{"compound": "PdZnY2O6", "space_group": "P21/c", "method": "DFT (r2SCAN)", "electron effective mass [mₑ]": 2.30}